Computed values

| Formula | Symmetry | Method | Remark | Magnetic moment per formula unit [μB] |
|---|---|---|---|---|
| NaGdMg₂Mo₆O₁₆ | #156 | r²SCAN+U | the magnetic order is undecided | 7.00 |
| TaRuO₄ | #14 | DFT (PBEsol) | - | 0.26 |